{"formula": "tetragonal MgP₂", "sg": "I4₁22, no. 98", "xc": "HSE06", "unit cell volume [Å³]": 256.7, "number of atoms in the cell": 12, "volume per atom [Å³]": 21.39}
{"formula": "monoclinic Y₃In₂Te₆", "sg": "C2/m, no. 12", "xc": "r2SCAN+rVV10", "unit cell volume (Z = 2) [Å³]": 745.6}
{"formula": "Ti3NbSiC2", "sg": "Cmcm", "xc": "vdW-DF3-opt2", "unit cell volume (28 atoms) [Å³]": 358.5}
{"formula": "BaSrCrTaO6", "sg": "F-43m", "xc": "r²SCAN", "remark": "not the ground state", "unit cell volume (40 atoms) [Å³]": 507.4, "volume per atom [Å³]": 12.68}
{"formula": "HfTiZr2Se2Te6", "sg": "P1", "xc": "r2SCAN+D3(BJ)", "unit cell volume (12 atoms) [Å³]": 344.4, "volume per atom [Å³]": 28.70}
{"formula": "rhombohedral nickel orthotellurate", "sg": "R3, no. 146", "xc": "r2SCAN+U", "unit cell volume (hexagonal axes, Z = 3) [Å³]": 312.9}
{"formula": "tetragonal Mn₂Fe₃NiGe₂", "sg": "P-4m2, no. 115", "xc": "r²SCAN", "unit cell volume (8 atoms) [Å³]": 99.84}
{"formula": "orthorhombic RuPt", "sg": "Pmma, no. 51", "xc": "HSE06", "unit cell volume [Å³]": 56.73, "number of atoms in the cell": 4}
{"formula": "monoclinic GaV₃O₉", "sg": "C2/c, no. 15", "xc": "r²SCAN", "unit cell volume (Z = 4) [Å³]": 779.5}
{"formula": "rhombohedral LiVO₂", "sg": "R3m, no. 160", "xc": "MACE-MPA-0 (machine-learned potential)", "remark": "doubtful: it relaxed to a cell whose proportions differ from the given one's by over 8%", "unit cell volume (hexagonal axes, 12 atoms) [Å³]": 119.3}
{"formula": "tetragonal Ba₆InAu", "sg": "I4/mmm, no. 139", "xc": "PET-MAD-S 1.6 (machine-learned potential)", "unit cell volume [Å³]": 790.9, "number of atoms in the cell": 16}
{"formula": "orthorhombic BiFe₃O₆", "sg": "P2₁2₁2₁, no. 19", "xc": "r2SCAN+U+rVV10", "unit cell volume (Z = 8) [Å³]": 937.6}
{"formula": "monoclinic MoSeTe", "sg": "Pm, no. 6", "xc": "PBE+D3(BJ)", "unit cell volume (12 atoms) [Å³]": 262.8, "volume per atom [Å³]": 21.90}
{"formula": "GaAl2As3", "sg": "I-4m2", "xc": "PBE", "unit cell volume (Z = 2) [Å³]": 283.4}
{"formula": "hexagonal NbRuGe", "sg": "P-6m2, no. 187", "xc": "PET-MAD-S 1.6 (machine-learned potential)", "unit cell volume [Å³]": 46.33, "number of atoms in the cell": 3}
{"formula": "rhombohedral magnesium zirconate", "sg": "R-3, no. 148", "xc": "r2SCAN+rVV10", "unit cell volume (hexagonal axes) [Å³]": 345.3, "number of atoms in the cell": 30}
{"formula": "tetragonal Ga₂CS", "sg": "P-4m2, no. 115", "xc": "PET-OMat-S (machine-learned potential)", "unit cell volume [Å³]": 64.87, "number of atoms in the cell": 4, "volume per atom [Å³]": 16.22}
{"formula": "trigonal Co₆PtGe₄", "sg": "P3m1, no. 156", "xc": "PBEsol", "unit cell volume (11 atoms) [Å³]": 140.4}
{"formula": "Tl2Cd2Cl3I3", "sg": "P-4m2", "xc": "PBE", "remark": "doubtful", "unit cell volume [Å³]": 383.5, "number of formula units Z": 1}
{"formula": "monoclinic LuNbSe₄", "sg": "C2/c, no. 15", "xc": "PET-OMat-S (machine-learned potential)", "unit cell volume [Å³]": 585.5, "number of formula units Z": 4}
{"formula": "cubic RaZn₇Sc₁₆O₃₂", "sg": "P-43m, no. 215", "xc": "r2SCANh", "unit cell volume (56 atoms) [Å³]": 685.4}
{"formula": "tetragonal Co₂HfSi₂", "sg": "I4/mmm, no. 139", "xc": "PBEsol", "unit cell volume [Å³]": 129.6, "number of formula units Z": 2}
{"formula": "L12 YPd₃", "sg": "Pm-3m, no. 221", "xc": "PET-OMAD-S (machine-learned potential)", "unit cell volume [Å³]": 66.71, "number of formula units Z": 1}
{"formula": "monoclinic ScGaO₃", "sg": "C2/m, no. 12", "xc": "SevenNet-0+D3(BJ) (machine-learned potential)", "unit cell volume (Z = 4) [Å³]": 240.6}
{"formula": "orthorhombic C₃H₃F₃NNaO₃S", "sg": "Pnma, no. 62", "xc": "r2SCAN+rVV10", "unit cell volume [Å³]": 716.4, "number of formula units Z": 4, "volume per atom [Å³]": 11.94}
{"formula": "orthorhombic TaNb₂Si₆", "sg": "C222, no. 21", "xc": "r²SCAN", "unit cell volume [Å³]": 261.1, "number of formula units Z": 2}
{"formula": "trigonal In₂TeSe", "sg": "P3m1, no. 156", "xc": "MACE-MPA-0+D3(BJ) (machine-learned potential)", "unit cell volume [Å³]": 260.0, "number of formula units Z": 2}
{"formula": "Ca2BiTaO6", "sg": "P4/mmm", "xc": "RPBE", "unit cell volume (10 atoms) [Å³]": 158.3, "volume per atom [Å³]": 15.83}
{"formula": "monoclinic Mg₅CBi₂", "sg": "C2/c, no. 15", "xc": "r2SCAN+rVV10", "unit cell volume (32 atoms) [Å³]": 736.6, "volume per atom [Å³]": 23.02}
{"formula": "Zn2GeO4", "sg": "R-3", "xc": "r²SCAN", "unit cell volume (hexagonal axes, 126 atoms) [Å³]": 1673}
{"formula": "InH3", "sg": "Immm", "xc": "rev-vdW-DF2", "unit cell volume [Å³]": 96.46, "number of formula units Z": 2}
{"formula": "hexagonal CsTiBr₃", "sg": "P6₃/mmc, no. 194", "xc": "PBEsol", "unit cell volume [Å³]": 299.3, "number of formula units Z": 2}